Compound  Space group  Method  Result
As2Sn3  R-3m  DFT-r2SCAN  phonon-limited resistivity at 300 K along the best direction in r2SCAN 22.22 μΩ cm; ratio of the highest to the lowest resistivity by direction in r2SCAN 1.32; phonon-limited resistivity at 77 K by Ziman's formula in r2SCAN 5.37 μΩ cm; rise of the phonon-limited resistivity with temperature at 300 K in r2SCAN 0.346 % per K; Drude lifetime of the electrons at 300 K in r2SCAN 7.3 fs; plasma energy in r2SCAN 5.04 eV
Mg7Nd2  R-3m  DFT-r2SCAN  phonon-limited resistivity at 300 K along the best direction in r2SCAN 65.70 μΩ cm
Ag3La2Zn  Cm  DFT-r2SCAN  phonon-limited resistivity at 300 K along the best direction in r2SCAN 46.98 μΩ cm
B2 RhZn  -  DFT-r2SCAN  phonon-limited resistivity at 300 K along the best direction in r2SCAN 4.70 μΩ cm